DFT results

We ran PBE+D3 on cubic SrF2 (Fm-3m) and found that its volume of the unit cell (Z = 4) is 199.6 Å³.

When NaYO2 (C2/c) is calculated with DFT-r2SCAN, the cell volume is 434.6 Å³, the number of formula units Z is 8 and the volume per atom is 13.58 Å³.

We ran OFR2 on Ni3PtN (Pm-3m) and found that its volume of the conventional unit cell is 53.04 Å³ and its number of formula units Z is 1.

When Sr$_{2}$Zn$_{4}$Ga$_{3}$Sn (P$\bar{4}$m2, tetragonal) is calculated with DFT-r2SCAN, the conventional cell volume (Z = 1) is 211.4 Å³ and the volume per atom is 21.14 Å³.

When TlAuI$_{6}$ (C2/m, monoclinic) is calculated with PET-MAD-S 1.6 (machine-learned potential), the unit cell volume (Z = 2) is 660.6 Å³.

We ran rigid-ion Morse (force field) on SiGeO$_{4}$ (P6$_{3}$mc, hexagonal) and found that its conventional cell volume is 226.4 Å³ and its number of formula units Z is 2.

We ran DFT-HSE06 on CaZn$_{3}$Se$_{3}$Te (R3m, rhombohedral) and found that its unit cell volume (hexagonal axes, 24 atoms) is 659.1 Å³.

We ran DFT-r2SCAN on ZrZnGa$_{2}$ (P4/mmm, tetragonal) and found that its cell volume V (Z = 1) is 66.01 Å³ and its volume per atom is 16.50 Å³.

We ran GFN1-xTB (tight binding) on Al$_{4}$As$_{3}$Sb (I$\bar{4}$2m, tetragonal) and found that its conventional cell volume is 360.9 Å³ and its number of formula units Z is 2.

We ran MACE-MPA-0 (machine-learned potential) on CSi2N4 (P21/m) and found that its cell volume V (Z = 2) is 128.6 Å³.

When Pt$_{4}$AsP$_{6}$N (P1, triclinic) is calculated with DFT-HSE06, the volume of the unit cell is 180.3 Å³ and the number of formula units Z is 1.

When InGaS$_{2}$ (P$\bar{6}$m2, hexagonal) is calculated with PBE+D3, the conventional cell volume is 193.4 Å³ and the number of formula units Z is 2.